Simulation summary

- Ca4YScS6 [C2/m]: r2SCAN+SOC volume of the unit cell 516.8 Å³, number of atoms in the cell 24